Calculations on a-HfO$_2$ with a crystalline Ir$_3$Cr overlayer with r2SCAN (remark: a learned potential made the glass; this method failed its lab check) yield a gate electrode EWF of 4.765 eV.

Calculations on Mg3Hf on amorphous ZrO2 with r2SCAN (remark: a learned potential made the glass; this method failed a lab check: effective work function on HfO₂) yield a gate electrode EWF of 3.47 eV.

Calculations on crystalline Zr3TaC4 on amorphous ZrO2 with 7 O/nm² between them with r2SCAN (remark: a learned potential made the glass; this method failed its lab check) yield a gate electrode EWF of 3.583 eV.

Calculations on crystalline Ru3Zr on amorphous ZrO2 with 7 O/nm² between them with r2SCAN (remark: a learned potential made the glass; this method failed its lab check) yield a gate electrode EWF of 4.296 eV.

With r2SCAN, we obtain for a-ZrO$_2$ with a crystalline Rh overlayer, interfacial oxygen 4.5 nm⁻² (remark: a learned potential made the glass; this method failed its lab check) a gate electrode EWF of 5.389 eV.

With r2SCAN, we obtain for a-HfO$_2$ with a crystalline Nb$_3$TaN$_4$ overlayer, interfacial oxygen 4.5 nm⁻² (remark: a learned potential made the glass; this method failed its lab check) a gate electrode EWF of 4.602 eV.

Calculations on a-ZrO$_2$ with a Mn$_3$Ti overlayer with r2SCAN (remark: a learned potential made the glass; this method failed a lab check: effective work function on HfO₂) yield a gate electrode EWF of 3.97 eV.

Calculations on a-ZrO$_2$ with a GaZr overlayer with r2SCAN (remark: a learned potential made the glass; this method failed a lab check: effective work function on HfO₂) yield a gate electrode EWF of 3.85 eV.

Calculations on a-Al$_2$O$_3$ with a HfSi$_3$ overlayer with r2SCAN (remark: a learned potential made the glass; this method failed a lab check: effective work function on HfO₂) yield a gate electrode EWF of 4.02 eV.

With r2SCAN, we obtain for a-SiO$_2$ with a Sn$_3$Ir overlayer (remark: a learned potential made the glass) a gate electrode EWF of 4.270 eV, a separated-electrode WF of 4.311 eV and an ideal work of separation with unrelaxed surfaces of 0.082 J m⁻².

With r2SCAN, we obtain for a-Al$_2$O$_3$ with a crystalline Ru$_3$W overlayer, interfacial oxygen 7 nm⁻² (remark: a learned potential made the glass; this method failed its lab check) a gate electrode EWF of 5.631 eV.

With r2SCAN, we obtain for AlBa on amorphous Al2O3 (remark: a learned potential made the glass; this method failed a lab check: effective work function on HfO₂) a gate electrode EWF of 3.27 eV.

With r2SCAN, we obtain for a-Al$_2$O$_3$ with a crystalline ZrAlN$_2$ overlayer, interfacial oxygen 4.5 nm⁻² (remark: a learned potential made the glass; this method failed its lab check) a gate electrode EWF of 3.986 eV.

Calculations on a-ZrO$_2$ with a crystalline Ti$_3$WC$_4$ overlayer, interfacial oxygen 7 nm⁻² with r2SCAN (remark: a learned potential made the glass; this method failed its lab check) yield a gate electrode EWF of 4.008 eV.

Calculations on a-Al$_2$O$_3$ with a largely disordered Pt$_3$La overlayer, interfacial oxygen 4.5 nm⁻² with r2SCAN (remark: a learned potential made the glass; this method failed its lab check) yield a gate electrode EWF of 4.651 eV.

With r2SCAN, we obtain for a-Al$_2$O$_3$ with a crystalline Ti$_3$AlN$_4$ overlayer, interfacial oxygen 7 nm⁻² (remark: a learned potential made the glass; this method failed its lab check) a gate electrode EWF of 5.630 eV.